Within DFT (r2SCAN), PbHoCuSe<sub>3</sub> in Pnma (remark: 4f levels left out) is found to have an energy above the ground-state hull of 0.0 meV per atom, a mass density of 7.72 g/cm3 and a formation enthalpy with spin-orbit coupling of -1.152 eV/atom. In the lab, PbHoCuSe3 (orthorhombic) shows a density of 7.827 g/cm³ (X-ray).

Ti<sub>5</sub>TaCo<sub>4</sub> in P4/mmm was studied in DFT (r2SCAN), where its modulus of rigidity (G) equals 78.6 GPa, its Young's modulus equals 202 GPa, its Poisson's coefficient ν equals 0.29, its mass density equals 7.68 g/cm3, its bulk modulus equals 158 GPa and its universal elastic anisotropy index equals 0.26.

Within DFT (PBEsol), the PtNi<sub>2</sub>Cu<sub>3</sub> (010) surface in Cm (3.9 Å slab) is found to have a ⟨d<sub>NN</sub>⟩ of 2.417 Å, a z<sub>max</sub> − z<sub>min</sub> of the slab's atomic positions of 2.662 Å and a shortest interatomic contact of 2.244 Å.

Within mTASK, Ga<sub>3</sub>AlN<sub>3</sub>As in P3m1 (shear strain of +2.4% between the [1-100] and [11-20] directions) is found to have a theoretical energy band gap of 0.00 eV.

EuY<sub>2</sub>Se<sub>4</sub> in Pnma was studied in r²SCAN+rVV10, where its average QTAIM atomic volume of Eu equals 20.9 Å^3, its average QTAIM atomic volume of Y equals 15.1 Å^3 and its average QTAIM atomic volume of Se equals 34.4 Å^3.

Within DFT (PBEsol), Sr<sub>5</sub>Se<sub>4</sub>Te in I4/m is found to have a θ<sub>D</sub> from elastic constants of 252.7 K.

La<sub>6</sub>GeSb<sub>2</sub> in Amm2 was studied in r²SCAN+rVV10 (remark: metallic, and in good metals electrons carry most of the heat), where its B/G ratio equals 1.90, its longitudinal wave speed c<sub>L</sub> equals 3.60 km s⁻¹, its v<sub>t</sub> equals 2.00 km s⁻¹, its average acoustic velocity equals 2.23 km s⁻¹, its θ<sub>D</sub> equals 209 K and its minimum phonon thermal conductivity equals 0.42 W/m·K.

the Ta<sub>3</sub>Mo<sub>5</sub> (013) surface in Immm (terminated by a half layer of Ta over Ta and Mo) was studied in DFT (r2SCAN), where its Δz of surface Ta (positive away from the slab center) equals -0.18 Å.

KInCl<sub>2</sub>F<sub>2</sub> in P4/mmm was studied in r²SCAN shifted to the HSE06 gap, where its long-wavelength index of refraction equals 1.57, its ε<sub>inf</sub> equals 2.46, its RI at 589 nm equals 1.59, its Δn (long-wavelength limit) equals 0.106, its birefringence at 589 nm equals 0.117 and its ν<sub>d</sub> equals 45.

Within DFT (r2SCAN), SrCaLa<sub>2</sub>Au in P4/mmm is found to have a mass density of 4.809 g/cm3, a ⟨d<sub>NN</sub>⟩ of 3.208 Å, an a-axis lattice constant of 5.926 Å, a length of lattice vector c of 5.924 Å and a ⟨d⟩ from the Au site to its 6 NNs of 2.963 Å.

H<sub>i</sub> in zinc blende ZnS was studied in hybrid DFT (HSE06) (remark: shallow levels aren't counted), where its highest stable charge state equals 1 e and its minimum stable defect charge q equals -1 e.

NaSr<sub>3</sub>Gd(PO<sub>4</sub>)<sub>3</sub>F in P-3 was studied in r²SCAN and HSE06, where its ε<sub>inf</sub> equals 2.68, its vibrational part of the static dielectric constant equals 6.69, its refractive index (RI) equals 1.64, its n<sub>max</sub> − n<sub>min</sub> equals 0.027, its reflectance in the transparent region below the gap equals 0.058 and its electronic polarizability equals 24.2 Å³ per formula unit.